First-principles data

[r²SCAN] C4NZr5(10-11) surface [R-3m, No. 166], outermost layer a half-occupied layer of C, subsurface Zr and N: E_vac − E_F = 3.71 eV
[PBEsol] Mg2InN [P63/mmc], (11-20) surface, 4.8 Å film: E_vac − E_F = 4.09 eV